Calculated properties

## Cs$_2$AgAlH$_6$ (Fm$\bar{3}$m, No. 225)
PBEsol results
cell volume V: 560.0 Å³
number of atoms in the cell: 40

## orthorhombic palladium diselenide
r2SCAN+D4 results
cell volume V (12 atoms): 268.0 Å³

## OsSi$_4$P$_4$ (P1, No. 1)
r2SCAN results
cell volume V: 151.9 Å³
number of formula units Z: 1
volume per atom: 16.88 Å³

## AgBa$_2$O$_3$ (Immm, No. 71)
r2SCAN results
cell volume V: 218.2 Å³
number of atoms in the cell: 12
volume per atom: 18.18 Å³

## ordered PbS$_{0.2}$Se$_{0.6}$Te$_{0.2}$ (I4mm, No. 107)
PBEsol results
cell volume V: 580.6 Å³
number of atoms in the cell: 20
volume per atom: 29.03 Å³

## Li2Sc2TiGa2H4 (I4/mmm)
r2SCAN results
cell volume V: 266.0 Å³
number of atoms in the cell: 22
volume per atom: 12.09 Å³

## Ce$_2$OsN$_3$ (Immm, No. 71)
r2SCAN results
cell volume V (12 atoms): 168.6 Å³

## SrMg2Ga2 (I4/mmm)
r2SCAN results
cell volume V (Z = 2): 240.4 Å³

## ScInAlN$_3$ (I4mm, No. 107)
PBE results
cell volume V (12 atoms): 134.6 Å³
volume per atom: 11.22 Å³

## CaZn$_2$Al$_2$ (P4/nmm, No. 129)
BEEF-vdW results
cell volume V (10 atoms): 199.3 Å³
volume per atom: 19.93 Å³

## In7AlSb8 (F-43m)
r2SCAN results
cell volume V (64 atoms): 2204 Å³

## ordered Sn$_{0.1}$Ge$_{0.1}$Si$_{0.8}$ (R3m, No. 160)
PBE results
cell volume V (hexagonal axes, 30 atoms): 662.4 Å³

## RbLiBaCaH$_6$ (R3, No. 146)
r2SCAN results
cell volume V (hexagonal axes): 468.3 Å³
number of formula units Z: 3

## HfAu4Ga (Cmmm)
PET-MAD-S 1.6 (machine-learned potential) results
cell volume V (12 atoms): 212.4 Å³
volume per atom: 17.70 Å³

## Zn$_2$Sb$_2$O$_7$ (C2/m, No. 12)
HSE06 results
cell volume V (22 atoms): 320.7 Å³
volume per atom: 14.58 Å³

## SrCdF$_4$ (P4/nmm, No. 129)
vdW-DF-cx results
cell volume V (12 atoms): 176.6 Å³

## iridium
r2SCAN results
cell volume V: 57.15 Å³
number of atoms in the cell: 4
volume per atom: 14.29 Å³

## Sc$_2$H$_2$FBr$_3$ (P3m1, No. 156)
BEEF-vdW results
cell volume V: 146.9 Å³
number of formula units Z: 1

## HoGG garnet
r2SCAN results
cell volume V: 1830 Å³
number of atoms in the cell: 160

## InGaNBi (Pm, No. 6)
r2SCAN results
cell volume V: 177.8 Å³
number of formula units Z: 2

## Ag$_2$Cu$_4$AsPS$_8$ (Pm, No. 6)
r2SCAN results
cell volume V (16 atoms): 303.5 Å³

## In2Ga4PAs5 (P3m1)
vdW-DF3-opt2 results
cell volume V (12 atoms): 292.4 Å³
volume per atom: 24.37 Å³

## KHgI$_3$·H$_2$O (Pna2$_1$, No. 33)
r2SCAN+rVV10 results
cell volume V: 901.1 Å³
number of atoms in the cell: 32

## Ra$_2$FeTaO$_6$ (P4/mmm, No. 123)
r2SCAN+U results
cell volume V: 291.8 Å³
number of formula units Z: 2